According to HSE06, Sb in place of Si at the interface of TiSi(001) on Si(111) (1.95×10¹⁴ per cm²) (remark: the Fermi level reaches a band edge; an idealized interface; the same calculation in r2SCAN failed its lab check) has an electron barrier of 0.03 eV and a hole barrier of 1.12 eV.